Calculated properties

1. TiVC2 (No. 166): CHGNet 0.3.0 (machine-learned potential) cell volume V (hexagonal axes, 24 atoms) 228.8 Å³, volume per atom 9.535 Å³
2. ordered In0.75Ga0.25As0.75P0.25 (No. 25): DFT-r2SCAN cell volume V (8 atoms) 209.9 Å³
3. Cu2In2STeSe2 (No. 5): DFT (LDA) cell volume V 380.4 Å³, number of formula units Z 2
4. AuCuHgI4 (P222): MACE-MPA-0 (machine-learned potential) cell volume V (7 atoms) 263.1 Å³
5. ZrPd2P2 (No. 164): LAK cell volume V (5 atoms) 86.21 Å³
6. BiSb3Se2Te4 (Pm): rVV10 cell volume V (10 atoms) 326.8 Å³
7. HgSb2S4 (No. 12): r2SCAN+rVV10 cell volume V 376.3 Å³, number of atoms in the cell 14, volume per atom 26.88 Å³
8. WSSe (No. 160): GFN1-xTB (tight binding) cell volume V (hexagonal axes) 157.8 Å³, number of atoms in the cell 9, volume per atom 17.53 Å³
9. Ba4ZnScOsMoO12 (No. 59): r2SCAN+U+rVV10 cell volume V 533.2 Å³, number of atoms in the cell 40
10. ScSn2TaO6 (No. 225): SCAN+rVV10 cell volume V 529.0 Å³, number of formula units Z 4
11. AuInSn (No. 156): DFT-PBE cell volume V (Z = 1) 75.16 Å³
12. KAu2PSe4 (I222): DFT-PBEsol cell volume V 429.9 Å³, number of formula units Z 2